Computed values

[the Bethe-Salpeter equation (on r²SCAN's bands)] SO2 in Aea2: total oscillator strength of the first bright exciton = 0.15 per nm³, height of the lowest singlet exciton above the lowest triplet = 1135.4 meV, binding energy of the lowest singlet exciton by the Bethe-Salpeter equation = 3.603 eV, height of the first bright exciton above the lowest singlet = 0.000 meV
[the Bethe-Salpeter equation (on r²SCAN's bands)] Cs2LiNbS4 in P-1: total oscillator strength of the first bright exciton = 0.33 per nm³, height of the lowest singlet exciton above the lowest triplet = 248.8 meV, best-polarised oscillator strength of the first bright exciton = 1.0 per nm³, binding energy of the lowest singlet exciton by the Bethe-Salpeter equation = 1.377 eV, height of the first bright exciton above the lowest singlet = 284 meV
[the Bethe-Salpeter equation (on r²SCAN's bands)] ilmenite-type CaSnO3: total oscillator strength of the first bright exciton = 2.32 per nm³, height of the lowest singlet exciton above the lowest triplet = 168.6 meV, best-polarised oscillator strength of the first bright exciton = 3.5 per nm³, binding energy of the lowest singlet exciton by the Bethe-Salpeter equation = 0.519 eV, height of the first bright exciton above the lowest singlet = 61 meV, separation of the lowest singlet from the first that isn't dark = 61 meV
[the Bethe-Salpeter equation (on r²SCAN's bands)] CsInH4 in I41/amd: total oscillator strength of the first bright exciton = 2.57 per nm³, height of the lowest singlet exciton above the lowest triplet = 357.9 meV, binding energy of the lowest singlet exciton by the Bethe-Salpeter equation = 0.843 eV, height of the first bright exciton above the lowest singlet = 226 meV